According to PET-OMat-S (machine-learned potential), ErNi3Si2 (P6/mmm) has a cell volume of 82.51 Å³ and a number of atoms in the cell of 6.
At the HISS+SOC level, orthorhombic PSTi (Immm) shows a cell volume of 180.2 Å³, a number of formula units Z of 4 and a volume per atom of 15.02 Å³.
According to r²SCAN+rVV10, monoclinic K<sub>2</sub>Na<sub>3</sub>TlI<sub>6</sub> (potassium sodium thallium iodide) (C2/m) has a cell volume (24 atoms) of 900.2 Å³.
At the SevenNet-0 (machine-learned potential) level, monoclinic As<sub>2</sub>Sc<sub>4</sub>Se<sub>3</sub> (C2/m) shows a cell volume (18 atoms) of 411.0 Å³ and a volume per atom of 22.83 Å³.
At the r2SCAN meta-GGA level, orthorhombic yttrium monoaluminate (YAlO<sub>3</sub>) (Imma) shows a cell volume of 202.4 Å³ and a number of formula units Z of 4.
At the DFT (PBEsol) level, hexagonal CGeLi<sub>2</sub> (P6<sub>3</sub>/mmc) shows a cell volume (Z = 2) of 100.2 Å³ and a volume per atom of 12.52 Å³.
At the DFT (PBEsol) level, rhombohedral Nb<sub>2</sub>AuC (niobium gold carbide) (R3m) shows a cell volume (hexagonal axes, Z = 3) of 175.3 Å³ and a volume per atom of 14.61 Å³.
At the r²SCAN+D3(BJ) level, monoclinic ZrPtSe<sub>4</sub> (zirconium platinum selenide) (P2/m) shows a cell volume (6 atoms) of 140.3 Å³.
According to r2SCAN meta-GGA, monoclinic YPtAl<sub>11</sub> intermetallic (C2/m) has a cell volume of 438.6 Å³, a number of atoms in the cell of 26 and a volume per atom of 16.87 Å³.
At the r2SCAN meta-GGA level, tetragonal Ba<sub>3</sub>Rh<sub>8</sub>O<sub>16</sub> (barium rhodium oxide) (P-4m2) shows a cell volume of 376.4 Å³ and a number of formula units Z of 1.
At the r2SCAN meta-GGA level, cubic AcAgH<sub>3</sub> (actinium silver hydride) (Pm-3m) shows a cell volume (5 atoms) of 66.10 Å³.
According to DFT (PBEsol), tetragonal InGa<sub>4</sub>As<sub>5</sub> (indium gallium arsenide) (I-4) has a cell volume of 473.7 Å³, a number of formula units Z of 2 and a volume per atom of 23.69 Å³.
At the r2SCAN meta-GGA level, orthorhombic TaPd<sub>12</sub>In<sub>3</sub> intermetallic (Cmmm) shows a cell volume of 505.0 Å³ and a number of formula units Z of 2.
At the WC level, A15 SiW<sub>3</sub> shows a cell volume of 119.2 Å³ and a number of atoms in the cell of 8.
At the r2SCAN meta-GGA level, K2NaLiMo6Se8 (P-1) shows a cell volume of 403.9 Å³ and a number of atoms in the cell of 18.
At the rVV10 level, SbSeCl (R-3m) shows a cell volume (hexagonal axes) of 517.7 Å³ and a number of atoms in the cell of 18.
At the SevenNet-0 (machine-learned potential) level, Sn7Se5Te2 (R-3m) shows a cell volume (hexagonal axes) of 1224 Å³ and a number of formula units Z of 3.
According to PET-OMAD-S (machine-learned potential), orthorhombic stannic sulfide (SnS<sub>2</sub>) (Pbcn) has a cell volume (Z = 4) of 265.1 Å³.
At the r²SCAN+rVV10 level, Hg11Ga4P4Cl16 (C2/m) shows a cell volume of 2009 Å³ and a number of atoms in the cell of 70.
At the r2SCAN meta-GGA level, orthorhombic BaCuIn<sub>4</sub> intermetallic (Pmma) shows a cell volume of 319.6 Å³ and a number of atoms in the cell of 12.
According to DFT (PBEsol), hexagonal Sr<sub>5</sub>Ga<sub>5</sub>Si (strontium gallium silicide) (P-6m2) has a cell volume of 283.3 Å³, a number of formula units Z of 1 and a volume per atom of 25.75 Å³.
According to mBEEF, monoclinic BaSr<sub>2</sub>CaSe<sub>4</sub> (barium strontium calcium selenide) (P2/m) has a cell volume of 254.1 Å³ and a number of formula units Z of 1.
According to r2SCAN meta-GGA, orthorhombic NpSi (neptunium silicide) (Cmcm) has a cell volume (Z = 8) of 359.5 Å³.
According to DFT (PBEsol), tetragonal Cs<sub>2</sub>ZnTe<sub>2</sub> (cesium zinc telluride) (P4<sub>2</sub>/mcm) has a cell volume (10 atoms) of 412.1 Å³ and a volume per atom of 41.21 Å³.